Calculated properties

HSE predicts that the tetragonal InGaAs2(100) [zincblende (110)]/tetragonal InGaP2(112) [zincblende (110)] interface, fit 4 (remark: not checked against measurements) has a valence band offset ΔEv (positive if lower in the substrate) of 0.53 eV and a conduction band offset ΔEc (positive if lower in the substrate) of -0.68 eV.

DFT-LDA gives ZrSn2S6 (R-3) a frequency of the lowest Γ-point optical mode (negative values denote imaginary frequencies) of -37.76 cm⁻¹.